{"formula": "HfNb2C3", "sg": "P-3m1", "xc": "LAK", "unit cell volume (Z = 1) [Å³]": 71.95}
{"formula": "Pd2Be6B", "sg": "Fm-3m", "xc": "r2SCAN", "unit cell volume (Z = 4) [Å³]": 342.0}
{"formula": "KLa2CuSe4", "sg": "Cmcm", "xc": "r2SCAN+rVV10", "unit cell volume [Å³]": 910.7, "number of atoms in the cell": 32}
{"formula": "Pb2Cu2F15", "sg": "P-1", "xc": "PBE", "unit cell volume [Å³]": 325.5, "number of atoms in the cell": 19}
{"formula": "PdMg2", "sg": "Fm-3m", "xc": "PBE", "unit cell volume (12 atoms) [Å³]": 252.7, "volume per atom [Å³]": 21.06}
{"formula": "rock-salt LiCl", "sg": "Fm-3m", "xc": "LDA", "unit cell volume (8 atoms) [Å³]": 123.1}
{"formula": "ZrNiSi", "sg": "I4/mmm", "xc": "rMS-RPBEl", "unit cell volume [Å³]": 181.3, "number of formula units Z": 4}
{"formula": "V2TiO5", "sg": "Cmcm", "xc": "r2SCAN", "unit cell volume [Å³]": 363.2, "number of formula units Z": 4}